Calculated properties

SnPt2Zr2Si (R3m) by DFT (PBEsol) -> compression modulus 156 GPa
La2ScRh4Sb3 (P-4m2) by DFT (r2SCAN) -> compression modulus 117 GPa
Nd3Sb2Se (Immm) by r2SCAN+rVV10 -> compression modulus 67 GPa
TaTi5C6 (C2/m) by DFT (r2SCAN) -> compression modulus 276 GPa
InRh4Ca2Sb3 (P-4m2) by DFT (r2SCAN) -> compression modulus 109 GPa
AgCuBa2Sb2 (P-6m2), m/n superlattice, m = 1, n = 1 by DFT (PBEsol) -> compression modulus 48 GPa
Nb4SiBi2 (I4/mcm) by DFT (r2SCAN) -> compression modulus 119 GPa
Pt4Co (R-3m) by DFT (r2SCAN) -> compression modulus 253 GPa
Ag2CuMnO4 (P2/m) by r2SCAN+U -> compression modulus 140 GPa
Mn2Al9 (Amm2) by DFT (r2SCAN) -> compression modulus 92 GPa
Al4CuPtCaSr (C2), C2 ordered phase by PET-OMAD-S (machine-learned potential) -> compression modulus 55 GPa
V2CO (P63/mmc) by PET-MAD-S 1.6 (machine-learned potential) -> compression modulus 239 GPa
CsK2Au3Sb2 (R-3m) by r2SCAN+rVV10 -> compression modulus 24 GPa
Sr2Ni4Ga3Sn (P-4m2) by DFT (r2SCAN) -> compression modulus 85 GPa
CuZrSi (P4/nmm) by DFT (r2SCAN) -> compression modulus 154 GPa
K3NaH2O2Cl2 (Pm) by MACE-MPA-0 (machine-learned potential) -> compression modulus 18 GPa